orthorhombic ordered Ga0.2Al0.8Sb in Imm2 by PBEsol -> conventional cell volume 581.2 Å³, number of atoms in the cell 20
tetragonal SnGeSi5C in I-4 by PBEsol -> unit cell volume 295.9 Å³, number of formula units Z 2
rhombohedral Hf2WB6 in R-3m by r2SCAN -> unit cell volume (hexagonal axes, 27 atoms) 254.6 Å³, volume per atom 9.430 Å³
LaYO3 in Imma by SCAN+rVV10 -> volume of the unit cell (20 atoms) 306.0 Å³
monoclinic Ca3Ir2B in C2/c by PET-OMat-S (machine-learned potential) -> volume of the unit cell (Z = 4) 536.3 Å³
rhombohedral YScO3 in R3c by PBEsol -> unit cell volume (hexagonal axes) 380.0 Å³, number of atoms in the cell 30, volume per atom 12.67 Å³
orthorhombic Zr3Pt3Al2Ga in Amm2 by PBEsol -> cell volume (Z = 2) 312.4 Å³
tetragonal CsSrICl2 in P4mm by PBE -> unit cell volume 218.1 Å³, number of atoms in the cell 5, volume per atom 43.63 Å³